## C$_{18}$H$_{12}$Dy$_2$O$_{14}$ [P$\bar{1}$], (110) facet, H (out of HO) termination above O (out of HO), half a layer of H, H (out of HO), O (out of HO) and 2 C, from the bulk band edges
r²SCAN+rVV10 results
remark: 4f levels left out
CBM depth below vacuum: 3.69 eV

## Pd$_4$Ag$_3$ [Immm], (110) facet
r²SCAN results
γ$_{surf}$: 1.26 J m⁻²